Computed values

optB88-vdW predicts that Mg3ZnO4 (Pm-3m) has a conventional cell volume of 78.06 Å³, a number of atoms in the cell of 8 and a volume per atom of 9.757 Å³.
MACE-MPA-0 (machine-learned potential) predicts that BaMg2PtAu (Fmm2, #42) has a conventional cell volume (20 atoms) of 491.5 Å³.
DFT-HSE06 gives ZrTaTi6 (Amm2, #38) a conventional cell volume (Z = 2) of 288.4 Å³.
HISS predicts that CuGa3As2Te2 (P-4m2, #115) has a conventional cell volume (Z = 1) of 197.7 Å³ and a volume per atom of 24.72 Å³.
DFT-r2SCAN gives Mg5Y (Cmmm, #65) a conventional cell volume (12 atoms) of 293.4 Å³.
DFT-PBE gives Li5SbO5 (C2/m) a conventional cell volume (22 atoms) of 220.1 Å³.
DFT-r2SCAN gives BaTi28Tc26Pd4 (P4/mmm) a conventional cell volume (Z = 1) of 921.0 Å³.
PET-OMat-S (machine-learned potential) gives CoPdSi2 (Pmc2_1, #26) a conventional cell volume (8 atoms) of 106.3 Å³ and a volume per atom of 13.29 Å³.
PET-OMAD-S (machine-learned potential) predicts that TlSbO3 (R-3, #148) (remark: doubtful: it relaxed to a cell whose proportions differ from the given one's by over 8%) has a conventional cell volume (hexagonal axes) of 673.9 Å³ and a number of atoms in the cell of 30.
MACE-MPA-0 (machine-learned potential) predicts that KAuCdS2 (P2/c, #13) (remark: doubtful: it relaxed to a cell whose proportions differ from the given one's by over 8%) has a conventional cell volume (10 atoms) of 280.0 Å³.
DFT-r2SCAN gives LaRu2Si2N (I4/mmm) a conventional cell volume (Z = 2) of 192.3 Å³.
EAM (force field) gives Ti2Mo6Al (C2/m, #12) a conventional cell volume of 293.8 Å³ and a number of formula units Z of 2.
DFT-r2SCAN gives Sr2Ir2InSi (P4mm, #99) a conventional cell volume (Z = 1) of 146.1 Å³ and a volume per atom of 24.36 Å³.
PBE+D3(BJ) gives YMoSe3 (P3m1, #156) a conventional cell volume (5 atoms) of 128.5 Å³.
DFT-r2SCAN predicts that K2F13 (P-1, #2) has a conventional cell volume of 240.0 Å³, a number of formula units Z of 1 and a volume per atom of 16.00 Å³.
DFT-PBEsol predicts that Fe2CoNi3O8 (R-3m, #166) (remark: doubtful) has a conventional cell volume (hexagonal axes) of 401.0 Å³, a number of atoms in the cell of 42 and a volume per atom of 9.548 Å³.
DFT-PBEsol gives MnCr2S4 (C2/m) a conventional cell volume (14 atoms) of 221.1 Å³ and a volume per atom of 15.80 Å³.
DFT (LDA) gives wurtzite AlN a conventional cell volume (4 atoms) of 41.03 Å³ and a volume per atom of 10.26 Å³.
MACE-MPA-0 (machine-learned potential) gives HfNiSi3 (P2/m, #10) a conventional cell volume (Z = 2) of 150.8 Å³.
r²SCAN+U predicts that olivine LiMnAsO4 has a conventional cell volume of 325.4 Å³, a number of formula units Z of 4 and a volume per atom of 11.62 Å³.
r²SCAN+U predicts that Tl4Cr8O25 (Cm) has a conventional cell volume of 1166 Å³ and a number of atoms in the cell of 74.
DFT-PBEsol gives In5GaP4Sb2 (Cm) a conventional cell volume (Z = 2) of 652.8 Å³ and a volume per atom of 27.20 Å³.
BLYP predicts that In5AlAs6 (Cm) has a conventional cell volume of 732.8 Å³ and a number of atoms in the cell of 24.
r²SCAN+rVV10 gives ordered PbTe0.8Se0.2 (I4/mmm, #139) a conventional cell volume (20 atoms) of 663.6 Å³.